Calculated properties

| Formula | Space group | System | Functional | a-axis lattice thermal conductivity of a single 100 nm grain [W/mK] | Lattice thermal conductivity along the b axis within a single 100 nm grain [W/mK] | κL along c in a single 100 nm grain [W/mK] |
|---|---|---|---|---|---|---|
| Ca₂Al₂Se₅ | No. 164 | at T = 300 K | r2SCAN+rVV10 | 7.2 | 7.2 | 0.57 |
| CrSnF4 | C2/c | at 300 K | r2SCAN+U | 1.1 | 1.8 | 2.9 |
| Ba3MgGeN4 | Pnna | at 300 K | DFT (r2SCAN) | 1.5 | 2.4 | 1.3 |
| BaCoTeO₆ | No. 5 | at T = 300 K | r2SCAN+U | 5.6 | 4.7 | 2.6 |
| Sc2IrO6 | P42/mnm | at 300 K | DFT (r2SCAN) | 8.0 | 8.0 | 6.9 |
| olivine LiCoAsO₄ | - | at T = 300 K | r2SCAN+U | 1.5 | 2.4 | 2.1 |
| Ca₃CuRhO₆ | No. 15 | at T = 300 K | DFT (r2SCAN) | 3.2 | 2.1 | 3.7 |
| Al2CO | Pna21 | at 600 K | DFT (r2SCAN) | 9.7 | 12 | 12 |
| BaSrMgSb2 | Cmc21 | at 600 K | r2SCAN+rVV10 | 1.0 | 0.63 | 0.74 |
| CsPt₂Se₃ | No. 166 | at T = 300 K | r2SCAN+rVV10 | 2.5 | 2.5 | 0.39 |
| HP2-SiS₂ | - | at T = 300 K | DFT (r2SCAN) | 2.2 | 2.8 | 2.1 |
| Co₂TeO₃ | No. 15 | at T = 300 K | r2SCAN+U | 5.3 | 1.8 | 3.4 |